First-principles data

crystal; space group; method; remark; result
InCo₄Sc₅; P4/mmm; DFT (LDA); doubtful; volume of the conventional unit cell (10 atoms) 153.8 Å³
Pd₂Ra₃BaO₆; C2; DFT-PBEsol; -; "unit cell volume (Z = 2) 431.2 Å³; volume per atom 17.97 Å³"
Y₄Gd₂O₉; C2/m; DFT-PBE; -; "conventional cell volume (Z = 2) 426.9 Å³; volume per atom 14.23 Å³"
Sr23BeZr4O32; Cm; PBE0; -; "volume of the conventional unit cell (120 atoms) 2071 Å³; volume per atom 17.26 Å³"